Simulation summary

formula & symmetry & case & functional & remark & result \\
\hline
C & Fd-3m & S on C's site next to a vacancy of C & HSE06 hybrid DFT & at or just beyond a band edge in HSE06 & charge-state transition level (+1/0) referenced to the VBM 0.00 eV; charge-state transition level (+1/0) under the CBM 5.30 eV \\
wolframite InTaO$_4$ & P2/c & tantalum-on-indium antisite & r²SCAN with HSE06 band edges & - & charge-state transition level (+2/+1) referenced to the VBM 4.41 eV; charge-state transition level (+2/+1) under the CBM 0.89 eV; charge-state transition level (+1/0) referenced to the VBM 4.81 eV; charge-state transition level (+1/0) under the CBM 0.49 eV \\
CaAl2Si2-type BaMg$_2$As$_2$ & - & arsenic-site vacancy & DD-RSH-CAM & further charges may be stable & charge-state transition level (+3/+2) referenced to the VBM 0.15 eV; charge-state transition level (+3/+2) under the CBM 1.68 eV; charge-state transition level (+2/+1) referenced to the VBM 0.59 eV; charge-state transition level (+2/+1) under the CBM 1.23 eV; charge-state transition level (+1/0) referenced to the VBM 1.80 eV; charge-state transition level (+1/0) under the CBM 0.03 eV \\
non-crystalline In$_{40}$O$_{60}$ & - & nickel at an interstitial site, site-to-site average & r2SCAN meta-GGA & the same calculation in HSE06 failed its lab check; a learned potential made the glass; only 2 of 6 sites gave a value & charge-state transition level (+2/+1) referenced to the VBM 1.59 eV \\
CdTe & - & titanium at an interstitial site & r²SCAN+rVV10 with HSE06 band edges & further charges may be stable & charge-state transition level (+3/+2) referenced to the VBM 0.21 eV; charge-state transition level (+3/+2) under the CBM 1.36 eV; charge-state transition level (+2/+1) referenced to the VBM 0.97 eV; charge-state transition level (+2/+1) under the CBM 0.60 eV \\
cubic CaIn$_2$O$_4$ & Fd$\bar{3}$m & oxygen-site vacancy & HSE06 hybrid DFT & further charges may be stable & charge-state transition level (+2/+1) referenced to the VBM 2.21 eV; charge-state transition level (+2/+1) under the CBM 1.35 eV; charge-state transition level (+1/0) referenced to the VBM 2.70 eV; charge-state transition level (+1/0) under the CBM 0.86 eV \\
tetragonal LiScO$_2$ & I4$_1$/amd & zirconium incorporated on the scandium sublattice & DD-RSH-CAM & - & charge-state transition level (+1/0) referenced to the VBM 6.58 eV; charge-state transition level (+1/0) under the CBM 0.87 eV; charge-state transition level (0/−1) referenced to the VBM 7.01 eV; charge-state transition level (0/−1) under the CBM 0.44 eV; charge-state transition level (−1/−2) referenced to the VBM 7.24 eV; charge-state transition level (−1/−2) under the CBM 0.21 eV \\
beta-Si$_3$N$_4$ & - & oxygen incorporated on the nitrogen sublattice & r2SCAN meta-GGA & the host may rearrange around O_N(-1); the host may rearrange around O_N(-3); some electrons of O_N(-3) may be the host's own & charge-state transition level (−1/−3) referenced to the VBM 4.53 eV \\